compound & space group & expt. & method & result \\
\hline
triclinic C$_{13}$H$_{11}$BrO$_2$S & P$\bar{1}$, #2 & - & r2SCAN+rVV10 shifted to the HSE06 gap & refractive index at 589 nm for light polarized at 19° to b 1.81; refractive index at 36° from [001] at a wavelength of 589 nm 1.88; index of refraction at 19° to the a-axis for a wavelength of 589 nm 1.96 \\
monoclinic Ag1 F6 K2 Rb1 & P2$_1$/c, #14 & - & r2SCAN shifted to the HSE06 gap & refractive index at 13° from [001] at a wavelength of 589 nm 1.59; refractive index n$_b$ at 589 nm 1.60; index of refraction at 21° to the a-axis for a wavelength of 589 nm 1.60 \\
Na2TlMnCl8 & P-1 & - & r2SCAN+U+rVV10 shifted to the HSE06 gap & refractive index at 589 nm for light polarized at 45° to b 1.82; refractive index at 43° from [001] at a wavelength of 589 nm 2.05; index of refraction at 39° to the a-axis for a wavelength of 589 nm 2.11 \\
AlSiSe & R-3m & - & r2SCAN+rVV10 shifted to the HSE06 gap & ordinary-ray index of refraction at a wavelength of 589 nm 3.00; n$_c$(589 nm) 2.93 \\
monoclinic Ge3 P3 Rb2 & C2/m, #12 & - & r2SCAN+rVV10 shifted to the HSE06 gap & refractive index at 41° from [001] at a wavelength of 589 nm 2.92; index of refraction at 47° to the a-axis for a wavelength of 589 nm 3.19; refractive index n$_b$ at 589 nm 3.27 \\
monoclinic O3 Y2 & P2$_1$/m, #11 & O3 Y2 (Ia-3): refractive index = 1.872 (at 3000 nm) & r2SCAN shifted to the HSE06 gap & refractive index at 3° from [001] at a wavelength of 589 nm 1.94; RI at 589 nm (almost normal to the bc plane) 1.97; refractive index n$_b$ at 589 nm 1.98 \\
hexagonal antiperovskite Ba$_3$BiN & - & - & r2SCAN shifted to the HSE06 gap+SOC & ordinary-ray index of refraction at a wavelength of 589 nm 3.63; n$_c$(589 nm) 3.77 \\
triclinic Co5 Li7 O12 & P$\bar{1}$, #2 & - & r2SCAN+U shifted to the HSE06 gap & refractive index at 13° from [001] at a wavelength of 589 nm 2.35; refractive index at 589 nm for light polarized at 61° to b 2.58; index of refraction at 30° to the a-axis for a wavelength of 589 nm 2.65 \\
monoclinic K2 Se4 Tl1 U1 & P2/m, #10 & - & r2SCAN+rVV10 shifted to the HSE06 gap & RI at 589 nm (almost normal to the bc plane) 2.54; refractive index n$_b$ at 589 nm 3.02; refractive index at 8° from [001] at a wavelength of 589 nm 3.29 \\
triclinic Ga1 Se2 & P$\bar{1}$, #2 & - & r2SCAN+rVV10 shifted to the HSE06 gap & index of refraction at 22° to the a-axis for a wavelength of 589 nm 2.57; n (λ = 589 nm, E nearly ⊥ ab) 2.77; refractive index at 589 nm for light polarized at 20° to b 3.03 \\
Na2Er2B2TeO10 & P21/c & - & r2SCAN shifted to the HSE06 gap & refractive index at 7° from [001] at a wavelength of 589 nm 1.76; refractive index n$_b$ at 589 nm 1.77; RI at 589 nm (almost normal to the bc plane) 1.78 \\
monoclinic Cr1 F4 Na1 & P2$_1$/c, #14 & - & r2SCAN+U shifted to the HSE06 gap & refractive index at 9° from [001] at a wavelength of 589 nm 1.47; RI at 589 nm (almost normal to the bc plane) 1.50; refractive index n$_b$ at 589 nm 1.50 \\